r²SCAN+U+rVV10 predicts that CuFeIBr3 (P1) has an energy separation to the next valence band of the same spin of 0.00 eV.
r²SCAN+U+rVV10 predicts that Cs2MnSnBr6 (Fm-3m) has an energy separation to the next valence band of the same spin of 0.34 eV.
r²SCAN+rVV10 predicts that Tl2BaPaCl8 (Pmmm) has an energy separation to the next valence band of the same spin of 1.41 eV.
r²SCAN+rVV10 gives Fr2PdCl5 (P4/mmm) an energy separation to the next valence band of the same spin of 1.12 eV.
r²SCAN+rVV10 predicts that K3Y2PuSe6 (C2/m) has an energy separation to the next valence band of the same spin of 0.03 eV and a depth of the opposite-spin valence-band top below the VBM of 0.96 eV.
r²SCAN+U gives FeScTeO6 (P42nm) an energy separation to the next valence band of the same spin of 0.29 eV.
r²SCAN+rVV10 gives ZnMnGa4Se8 (P-4) an energy separation to the next valence band of the same spin of 0.00 eV.
r²SCAN+rVV10 predicts that RbAuUSeS2 (Cmcm) has an energy separation to the next valence band of the same spin of 0.26 eV.
r2SCAN gives Ba2Ag(BO3)2 (C2/m) an energy separation to the next valence band of the same spin of 0.61 eV.
r²SCAN+U predicts that NaTlUF6 (P-31c) has an energy separation to the next valence band of the same spin of 0.00 eV and a depth of the opposite-spin valence-band top below the VBM of 2.61 eV.
r²SCAN+U gives CoSb2O4 (P42/m) an energy separation to the next valence band of the same spin of 0.00 eV.
r²SCAN+rVV10 gives Cs2MnS2 (Ibam) an energy separation to the next valence band of the same spin of 0.02 eV.
r2SCAN predicts that EuV2PoO8 (I-4m2) has an energy separation to the next valence band of the same spin of 0.00 eV.
r²SCAN+U gives Y4Mo4O11 (Pbam) an energy separation to the next valence band of the same spin of 0.00 eV.
r²SCAN+U gives CoGa2TiO6 (R3) an energy separation to the next valence band of the same spin of 0.00 eV.